Computed values

Eu5Pb3 (I4/mcm, tetragonal) / DFT (r2SCAN) / electron occupation of the 6p subshell per lead atom 2.9 / occupied Pb 6p band center relative to the Fermi level -1.25 eV
Rb5SiAs3 (Pnma, orthorhombic) / r²SCAN+rVV10 / electron occupation of the 4p subshell per rubidium atom 6.0 / centroid of the occupied Rb 4p PDOS (E_VBM = 0) -12.30 eV / electron occupation of the 3p subshell per silicon atom 2.6 / electron occupation of the 4s subshell per arsenic atom 1.7 / centroid of the occupied As 4s PDOS (E_VBM = 0) -9.61 eV / electron occupation of the 4p subshell per arsenic atom 4.4
Fe2F5·2H2O (C2/c, monoclinic) / r²SCAN+U / electron occupation of the 3d subshell per iron atom 5.8 / centroid of the occupied Fe 3d PDOS (E_VBM = 0) -5.51 eV / electron occupation of the 2p subshell per oxygen atom 5.1 / centroid of the occupied O 2p PDOS (E_VBM = 0) -5.70 eV / electron occupation of the 1s subshell per hydrogen atom 0.3 / centroid of the occupied H 1s PDOS (E_VBM = 0) -8.74 eV
Ti2Pd3Au6 (C2/m, monoclinic) / DFT (r2SCAN) / electron occupation of the 3d subshell per titanium atom 2.8 / occupied Ti 3d band center relative to the Fermi level -2.41 eV / electron occupation of the 4d subshell per palladium atom 9.4 / occupied Pd 4d band center relative to the Fermi level -2.92 eV / electron occupation of the 5d subshell per gold atom 9.6 / occupied Au 5d band center relative to the Fermi level -4.90 eV
PmPaSe4 (C2/m, monoclinic) / r²SCAN+rVV10 / electron occupation of the 5d subshell per promethium atom 1.8 / electron occupation of the 6d subshell per protactinium atom 2.7 / electron occupation of the 5f subshell per protactinium atom 1.6 / centroid of the occupied Pa 5f PDOS (E_VBM = 0) -1.31 eV / electron occupation of the 4p subshell per selenium atom 4.4 / centroid of the occupied Se 4p PDOS (E_VBM = 0) -1.93 eV
KThCu2P2 (P-3m1, trigonal) / DFT (r2SCAN) / electron occupation of the 3p subshell per potassium atom 6.0 / occupied K 3p band center relative to the Fermi level -15.05 eV / electron occupation of the 6d subshell per thorium atom 2.9 / electron occupation of the 5f subshell per thorium atom 0.6 / occupied Th 5f band center relative to the Fermi level -2.48 eV / electron occupation of the 3d subshell per copper atom 9.7
FeRh2Ir9 (P4/mmm, tetragonal) / DFT (r2SCAN) / electron occupation of the 3d subshell per iron atom 6.5 / occupied Fe 3d band center relative to the Fermi level -3.56 eV / electron occupation of the 4d subshell per rhodium atom 8.1 / occupied Rh 4d band center relative to the Fermi level -3.60 eV / electron occupation of the 5d subshell per iridium atom 7.9 / occupied Ir 5d band center relative to the Fermi level -3.74 eV
(H3O)K2UO2(C2O4)2(HSeO3)·H2O (P-1) / r²SCAN+U / electron occupation of the 3p subshell per potassium atom 6.0 / centroid of the occupied K 3p PDOS (E_VBM = 0) -10.95 eV / electron occupation of the 6d subshell per uranium atom 1.7 / centroid of the occupied U 6d PDOS (E_VBM = 0) -3.85 eV / electron occupation of the 5f subshell per uranium atom 2.5 / centroid of the occupied U 5f PDOS (E_VBM = 0) -1.97 eV
Ni12Pt2Ge7 (P-6, hexagonal) / DFT (r2SCAN) / electron occupation of the 3d subshell per nickel atom 8.9 / occupied Ni 3d band center relative to the Fermi level -1.93 eV / electron occupation of the 5d subshell per platinum atom 9.1 / occupied Pt 5d band center relative to the Fermi level -3.50 eV / electron occupation of the 4s subshell per germanium atom 1.4 / occupied Ge 4s band center relative to the Fermi level -9.83 eV
Tb3Cu3Sb4 (I-43d, cubic) / DFT (r2SCAN) / electron occupation of the 5d subshell per terbium atom 2.3 / centroid of the occupied Tb 5d PDOS (E_VBM = 0) -2.79 eV / electron occupation of the 3d subshell per copper atom 9.7 / centroid of the occupied Cu 3d PDOS (E_VBM = 0) -3.56 eV / electron occupation of the 5s subshell per antimony atom 1.6 / centroid of the occupied Sb 5s PDOS (E_VBM = 0) -9.54 eV
Pt2GaSn (P21/m, monoclinic) / DFT (r2SCAN) / electron occupation of the 5d subshell per platinum atom 9.0 / occupied Pt 5d band center relative to the Fermi level -3.83 eV / electron occupation of the 4s subshell per gallium atom 1.3 / occupied Ga 4s band center relative to the Fermi level -6.89 eV / electron occupation of the 4p subshell per gallium atom 2.1 / occupied Ga 4p band center relative to the Fermi level -4.20 eV
BaCuP2O7 (P-1, triclinic) / r²SCAN+U / electron occupation of the 5p subshell per barium atom 6.0 / centroid of the occupied Ba 5p PDOS (E_VBM = 0) -10.10 eV / electron occupation of the 3d subshell per copper atom 9.2 / centroid of the occupied Cu 3d PDOS (E_VBM = 0) -3.06 eV / electron occupation of the 3p subshell per phosphorus atom 1.1 / centroid of the occupied P 3p PDOS (E_VBM = 0) -5.23 eV
Co2CrGa (P4/mmm, tetragonal) / DFT (r2SCAN) / electron occupation of the 4p subshell per gallium atom 2.5 / occupied Ga 4p band center relative to the Fermi level -4.20 eV
C10H16O3 (P21, monoclinic) / r²SCAN+rVV10 / electron occupation of the 2p subshell per carbon atom 2.8 / centroid of the occupied C 2p PDOS (E_VBM = 0) -4.58 eV / electron occupation of the 1s subshell per hydrogen atom 0.7 / centroid of the occupied H 1s PDOS (E_VBM = 0) -4.61 eV / electron occupation of the 2p subshell per oxygen atom 4.5 / centroid of the occupied O 2p PDOS (E_VBM = 0) -3.57 eV
Ti2CoGe2 (C2/m) / DFT (r2SCAN) / electron occupation of the 4p subshell per germanium atom 3.1 / occupied Ge 4p band center relative to the Fermi level -3.67 eV
Rb3ScNb2O8 (P-3m1, trigonal) / DFT (r2SCAN) / electron occupation of the 4p subshell per rubidium atom 6.0 / centroid of the occupied Rb 4p PDOS (E_VBM = 0) -8.72 eV / electron occupation of the 3d subshell per scandium atom 1.1 / centroid of the occupied Sc 3d PDOS (E_VBM = 0) -2.34 eV / electron occupation of the 4d subshell per niobium atom 2.8 / centroid of the occupied Nb 4d PDOS (E_VBM = 0) -2.61 eV